Computed values

At the Meep, on r2SCAN level, Ag6MoCl12 (R-3) shows a wire-grid PER at 248 nm of 8.1 dB and an optical transmission through the wire-grid polarizer (WGP) at 248 nm of 69 %.
At the r2SCAN+U level, Ba2CaNi3F12 (R-3m) shows an onset of opposite-spin states below the top of the valence band of 0.17 eV and a fully spin-polarised energy range at the bottom of the conduction band of 0.19 eV.
At the r²SCAN level, SrRhIrB$_{2}$ (I$\bar{4}$m2) shows a CIELAB lightness L* of 67, a CIELAB a* of 1, a b* coordinate in CIELAB colour space of 2 and a C* of 2.
According to r2SCAN + SOC, Hg2Cd2ZnTe5 (I-4m2) (remark: The undoped crystal's own electrons and holes change the coefficient by 10 μV/K or more up to 10¹⁹ per cm³ at 600 K and up to 10¹⁹ at 900 K, and the second set's often at heavier doping and lower temperature too. Those values, of which some even have their sign reversed, hang on the gap, and on giving electrons and holes the same relaxation time. r2SCAN usually makes a gap too narrow. HSE06 gives these bands a gap of 0.60 eV) has an undoped a-axis Seebeck coefficient at 300 K of -356 μV/K, an undoped a-axis Seebeck coefficient at 600 K of -182 μV/K, an undoped a-axis Seebeck coefficient at 900 K of -125 μV/K, an intrinsic Seebeck coefficient along the c axis at 300 K of -372 μV/K, an intrinsic Seebeck coefficient along the c axis at 600 K of -212 μV/K and an intrinsic Seebeck coefficient along the c axis at 900 K of -171 μV/K.
According to PBEsol + SOC, Ca$_{3}$PtAl$_{3}$Ge$_{2}$ (P$\bar{6}$2m) has a plasma energy ħω_p of 3.1 eV, an RMS Fermi speed of 0.50 ×10⁶ m/s, a DOS at E$_{F}$ summed over both spin channels of 0.30 per eV per atom, an electron–phonon coupling constant λ of 0.26, a transport electron-phonon coupling constant of 0.27 and a phonon energy ħω where cumulative λ$_{tr}$(ω) reaches λ$_{tr}$/2 of 23 meV.
At the r2SCAN + SOC level, electrons as charge carriers in ordered InSe$_{0.5}$S$_{0.5}$ (P3m1) (remark: The undoped crystal's own electrons and holes change the coefficient by 10 μV/K or more up to 10¹⁸ per cm³ at 900 K, and the second set's often at heavier doping and lower temperature too. Those values hang on the gap, and on giving electrons and holes the same relaxation time. r2SCAN usually makes a gap too narrow. HSE06 gives these bands a gap of 1.04 eV) shows a 600 K Seebeck coefficient when doped to 1e+18 carriers per cubic centimeter of -408 μV/K, a 600 K Seebeck coefficient when doped to 1e+19 carriers per cubic centimeter of -225 μV/K and a 600 K Seebeck coefficient when doped to 1e+20 carriers per cubic centimeter of -129 μV/K.
According to r²SCAN, Ca2CuO3 (Immm) has a m$_{h}$* along b of 0.30 m_0, a m*$_{h}$,∥c of 3.0 m_0 and a m*$_{h}$,a of 29 m_0.
According to r²SCAN, NiPdPtZn (I-4m2) has a worst-axis ρ$_{0λ}$ of 11.3 ×10⁻¹⁶ Ω m² and a transport spin polarisation of 62 %.
According to PBEsol, chalcopyrite CuInS2 (I-42d) (+1% biaxial strain in the (001) plane) has a strain energy of 0.908 meV atom⁻¹ and an average in-plane stress (tensile positive) of 0.705 GPa.
According to r2SCAN+rVV10 shifted to the HSE06 gap, PdTcO$_{5}$ (P1) has a calculated absorption onset relative to the band gap of 0.02 eV, a lowest photon energy with direct absorption coefficient α$_{dir}$ ≥ 10 μm⁻¹ of 2.29 eV, a direct optical absorption coefficient α at λ = 589 nm of 0.00 per μm and an ideal solar cell efficiency η (thickness L = 0.5 μm, direct absorption) of 16.6 %.
At the HSE06 level, a complex of substitutional Mg on the B site and substitutional Mg on the B site in h-boron nitride (remark: Mg_B–Mg_B can rearrange into a lower defect) shows a binding energy E$_{b}$ (Mg$_{\mathrm{B}}^{0}$ + Mg$_{\mathrm{B}}^{0}$ -> (Mg$_{\mathrm{B}}$-Mg$_{\mathrm{B}}$)$^{0}$, isolated defects minus complex) of 2.84 eV and a binding energy E$_{b}$ (Mg$_{\mathrm{B}}^{-}$ + Mg$_{\mathrm{B}}^{-}$ -> (Mg$_{\mathrm{B}}$-Mg$_{\mathrm{B}}$)$^{2-}$, isolated defects minus complex) of 0.55 eV.
According to r2SCAN+U, YCoB$_{5}$O$_{10}$ (P2$_{1}$/c) has a bulk modulus K of 163 GPa.